Simulation summary

r2SCAN run on Pt3Al (P4/mbm) finished: magnetic moment = 0.00 μB/formula unit
PBEsol run on monoclinic VFe2Ni2 (C2/m, #12) (remark: not the ground state; doubtful) finished: net moment per formula unit = 3.79 μB
HSEsol run on manganese aluminum boride MAB phase (remark: doubtful: the run may have ended in a false, metastable or unconverged electronic or spin state; other calculations of this phase find no net moment) finished: total spin moment = 1.0 μB per formula unit
LDA run on trigonal VSe2 (vanadium diselenide) (P-3m1, #164) finished: magnetic moment = 0.00 μB/formula unit
r2SCAN run on Cr3Rh5 (Amm2) finished: net moment = 1.77 μB/formula unit
r2SCAN+rVV10 run on KRuP (P4/nmm) finished: magnetic moment = 0.00 μB/formula unit
r2SCAN run on monoclinic Na5SbO5 (C2/m, #12) finished: total spin moment per formula unit = 0.00 μB
r2SCAN run on trigonal Sc9B (P-3m1, #164) (remark: the magnetic order is undecided) finished: total magnetic moment = 5.41 μB per formula unit
r2SCAN run on tetragonal TlV2NSe2 (P4/mmm, #123) finished: magnetic moment per formula unit = 0.00 μB
r2SCAN+rVV10 run on K2NiF4-type La2NiO4 finished: magnetic moment = 0.00 μB per formula unit
r2SCAN run on LiMgAgZnAs2 (P-4m2) finished: net magnetic moment = 0.00 μB per formula unit
HSE06+D3 run on orthorhombic VO (vanadium monoxide) (Pmmn, #59) finished: magnetic moment per formula unit = 0.00 μB
PBEsol run on monoclinic FeCoGe2 (P2_1, #4) (remark: other calculations of this phase find no net moment) finished: total spin moment = 1.08 μB/formula unit
r2SCAN+U run on SrCo3O6 (Cm) finished: total magnetic moment = 0.00 μB per formula unit
r2SCAN run on Gd2S3-type yttria finished: magnetic moment = 0.00 μB per formula unit
r2SCAN run on tetragonal Nb5CuB3 (I4/mcm, #140) (remark: the magnetic order is undecided) finished: total moment μ_tot = 0.38 μB per formula unit
vdW-DF2 run on monoclinic Co3GaAl2In (C2/m, #12) (remark: another spin order may be lower) finished: total magnetic moment = 0.87 μB/formula unit
HSE06 run on tetragonal Mg14HgCdO16 (P4/mmm, #123) finished: net moment per formula unit = 0.00 μB
r2SCAN run on orthorhombic PtGe2 (platinum digermanide) (Pnnm, #58) finished: net magnetic moment per f.u. = 0.00 μB
PBEsol run on tetragonal GdYIn2Al4 (P4/mmm, #123) (remark: another spin order may be lower) finished: total spin moment = 6.91 μB/formula unit
PBE run on rhombohedral Eu3(PO4)2 (europium(II) phosphate) (R-3m, #166) finished: net moment = 20.88 μB/formula unit
r2SCAN run on TiMn6Al5 (Immm) finished: net moment = 18.23 μB/formula unit
r2SCAN+rVV10 run on spinel Sn2GeN4 finished: total magnetic moment = 0.00 μB/formula unit
r2SCAN run on monoclinic Zr4MnNiAs2 (Pm, #6) finished: net magnetic moment per f.u. = 0.00 μB
r2SCAN+rVV10 run on tetragonal BiCu4O4 (P4/mmm, #123) finished: magnetic moment per formula unit = 0.00 μB
r2SCAN+U run on monoclinic ZrV3O9 (Cc, #9) finished: magnetic moment = 1.00 μB per formula unit
r2SCAN run on orthorhombic Ni3P (trinickel phosphide) (Pnma, #62) finished: magnetic moment = 0.00 μB/formula unit
r2SCAN run on orthorhombic Bi3TiF13 (Cmcm, #63) finished: magnetic moment = 0.00 μB/formula unit
r2SCAN run on orthorhombic FeSb4 (C222_1, #20) finished: magnetic moment per formula unit = 0.00 μB
PBEsol run on CoCuSi4 (P4/mmm) finished: total spin moment = 0.00 μB per formula unit
r2SCAN+U run on Ag2MnAuCl8 (P-1) finished: magnetic moment = 4.00 μB per formula unit
TPSS run on monoclinic HfTi2VO8 (Cm, #8) (remark: another spin order may be lower) finished: magnetic moment = 1.00 μB/formula unit